First-principles data

In0.5Ga0.5P0.4375Sb0.5625/InAs heterostructure, coherently strained to (110)-oriented InAs
functional: HSE06+SOC
conduction band discontinuity ΔEc (positive if higher in the second layer): -0.554 eV
valence band discontinuity ΔEv (positive if higher in the first layer): 0.309 eV
calculated Eg(first layer): 0.545 eV
calculated Eg(second layer): 0.300 eV

Br6Hg3Te2Zr [C2/m]
functional: r2SCAN+rVV10
dNN(Zr–Br): 2.63 Å
dNN(Hg–Te): 2.71 Å

Ba2SiO4 [P21/m]
functional: DFT-r2SCAN
energy above hull (E_hull): 74 meV atom⁻¹
atomisation energy per atom: 6.06 eV per atom
volumetric mass density: 4.90 g/cm3
experiment: Ba2SiO4 (Pnma): density 5.48 g/cm³ (Eu2+-activated phosphor)

Mg17Sr2 (10-11) [R-3m]
functional: r2SCAN+rVV10
workfunction: 3.4 eV